Ca2La3Sb3O14 in R-3m, no. 166
functional: r2SCAN
E_hull: 0.0 meV per atom
atomization energy per atom: 5.66 eV atom⁻¹
theoretical density: 5.90 g/cm³
SOC-corrected formation energy: -2.779 eV atom⁻¹

C6H10N2O2 in P-1, no. 2
functional: r2SCAN+rVV10
E_hull: 115 meV per atom
atomization energy per atom: 4.60 eV atom⁻¹
theoretical density: 1.49 g/cm³

Y2B6O10(OH)4·H2O in C2/c, no. 15
functional: r2SCAN+rVV10
E_hull: 0.0 meV per atom
atomization energy per atom: 6.00 eV atom⁻¹
theoretical density: 3.17 g/cm³

Cs3NpO4(OH)2·3H2O in C2/c, no. 15
functional: r2SCAN
E_hull: 0.0 meV per atom
atomization energy per atom: 4.08 eV atom⁻¹
theoretical density: 4.50 g/cm³
SOC-corrected formation energy: -1.680 eV atom⁻¹

BaSO4 in Cmcm, no. 63
functional: r2SCAN
E_hull: 46 meV per atom
atomization energy per atom: 5.13 eV atom⁻¹
theoretical density: 3.80 g/cm³
measured: BaSO4 (Pnma): cohesive energy = 2929 kJ/mol (298 K, enthalpy of atomisation at 298.15 K); BaSO4 (rhombic, Pnma): density = 4.5 g/cm³

ZrS2 in P6_3mc, no. 186
functional: r2SCAN+rVV10
E_hull: 0.0 meV per atom
atomization energy per atom: 5.84 eV atom⁻¹
theoretical density: 3.72 g/cm³
measured: ZrS2 (C6 (CdI2 type), P-3m1): density = 3.87 g/cm³ (298 K); ZrS2 (P-3m1): cohesive energy = 5.98 eV per atom (heats of formation)

Ga2P3O9F3 in P6_3/m, no. 176
functional: r2SCAN
E_hull: 0.0 meV per atom
atomization energy per atom: 5.04 eV atom⁻¹
theoretical density: 3.37 g/cm³

FrCu3TiS4 in P2_1/m, no. 11
functional: r2SCAN
E_hull: 0.0 meV per atom
theoretical density: 4.72 g/cm³
SOC-corrected formation energy: -0.982 eV atom⁻¹

Na3Ca2WO6 in C2/m
functional: r2SCAN+U
E_hull: 30 meV per atom
theoretical density: 4.68 g/cm³

RbAgRe2O8 in C2/m, no. 12
functional: r2SCAN
E_hull: 39 meV per atom
atomization energy per atom: 5.15 eV atom⁻¹
theoretical density: 5.62 g/cm³
SOC-corrected formation energy: -1.681 eV atom⁻¹

NaAgRe2O8 in C2/m, no. 12
functional: r2SCAN+rVV10
E_hull: 73 meV per atom
atomization energy per atom: 5.23 eV atom⁻¹
theoretical density: 5.89 g/cm³
SOC-corrected formation energy: -1.625 eV atom⁻¹

Na2PbTcF8 in P2/m, no. 10
functional: r2SCAN
E_hull: 75 meV per atom
atomization energy per atom: 4.18 eV atom⁻¹
theoretical density: 4.79 g/cm³
SOC-corrected formation energy: -2.630 eV atom⁻¹

LiSc2Br6 in C2/c, no. 15
functional: r2SCAN+rVV10
E_hull: 18 meV per atom
atomization energy per atom: 3.93 eV atom⁻¹
theoretical density: 3.94 g/cm³

NpO2(IO3)2 in P2_1/c, no. 14
functional: r2SCAN+rVV10
E_hull: 0.0 meV per atom
atomization energy per atom: 4.09 eV atom⁻¹
theoretical density: 6.03 g/cm³
SOC-corrected formation energy: -1.302 eV atom⁻¹

VP4O12 in Pbcn
functional: r2SCAN+U
E_hull: 14 meV per atom
theoretical density: 2.61 g/cm³

Cs2Ca2NpO6 in C2/m, no. 12
functional: r2SCAN
E_hull: 50 meV per atom
atomization energy per atom: 5.29 eV atom⁻¹
theoretical density: 5.22 g/cm³
SOC-corrected formation energy: -2.865 eV atom⁻¹